Computed values

DFT-LDA gives diamond (carbon) a unit cell volume (8 atoms) of 44.14 Å³. r²SCAN gives monoclinic Zr₂Ta₂S₆TeSe (Cm) a unit-cell volume of 571.7 Å³ and a number of formula units Z of 2. r2SCAN+rVV10 predicts that hexagonal Zr₃O (P6₃22) has a unit cell volume (8 atoms) of 142.5 Å³ and a volume per atom of 17.81 Å³. r²SCAN gives orthorhombic AlGa₃Fe₈ (Immm) a unit-cell volume (24 atoms) of 297.8 Å³ and a volume per atom of 12.41 Å³. LDA+SOC predicts that tetragonal RhSrGeSi₂ (I4mm) has a unit-cell volume (10 atoms) of 181.0 Å³. r2SCAN+rVV10 predicts that Hf(CO3)2 (P-1) has a unit cell volume (Z = 2) of 195.8 Å³ and a volume per atom of 10.88 Å³. SCAN gives rock-salt magnesium sulphide a conventional cell volume of 139.2 Å³ and a number of formula units Z of 4. r2SCAN+rVV10 gives orthorhombic MnWSb₇B₇F₆₄ (Cmm2) a unit cell volume of 2051 Å³ and a number of atoms in the cell of 160. PET-OMAD-S (machine-learned potential) gives monoclinic LaSi₄Ge (Cm) a volume of the conventional unit cell (Z = 2) of 219.1 Å³. HSE predicts that triclinic In₃ZnAsSe₄ (P1) has a cell volume V (Z = 1) of 254.0 Å³. GGA-PBEsol gives monoclinic Hg₃NBr₃ (Pm) a cell volume V of 184.7 Å³, a number of atoms in the cell of 7 and a volume per atom of 26.39 Å³. r²SCAN gives tetragonal HfBa₂Se₄ (I4/mmm) a unit cell volume (14 atoms) of 436.0 Å³ and a volume per atom of 31.14 Å³. MACE-MPA-0 (machine-learned potential) predicts that tetragonal AlIn₂AsSb₂ (I4̄m2) has a cell volume (12 atoms) of 382.0 Å³. HSE predicts that Na2B8O13 (P21/c) has a unit-cell volume of 999.1 Å³ and a number of formula units Z of 4. r2SCAN+rVV10 predicts that SbAsTe3 (Pnma) has a unit cell volume of 633.0 Å³ and a number of formula units Z of 4. r²SCAN predicts that La2Fe2Si2C (C2/m) has a unit cell volume (14 atoms) of 248.7 Å³ and a volume per atom of 17.76 Å³. r²SCAN predicts that monoclinic Si₃O₄NCl (Cm) has a volume of the conventional unit cell (18 atoms) of 243.0 Å³. PET-OMat-S (machine-learned potential) predicts that α-tin (Fd3̄m) has a unit cell volume (8 atoms) of 294.7 Å³. r²SCAN gives hexagonal Rb₃AsO₄ (rubidium orthoarsenate) (P6₃) a unit cell volume (16 atoms) of 420.1 Å³. r²SCAN gives tetragonal GaPd₁₄Sc (P4/mmm) a volume of the unit cell (Z = 1) of 240.6 Å³. r²SCAN gives Sr2NiPt4Sb3 (P-4m2) a unit cell volume (Z = 1) of 219.9 Å³ and a volume per atom of 21.99 Å³. GGA-PBEsol predicts that TaAg3Pt5 (Imm2) has a unit cell volume of 281.3 Å³ and a number of formula units Z of 2. PBE0 gives K4Ge(P2S6)2 (C2/c) a volume of the unit cell (84 atoms) of 2376 Å³. r²SCAN gives Cs4Pb4Sn5 (I4mm) a unit-cell volume of 1216 Å³ and a number of atoms in the cell of 26.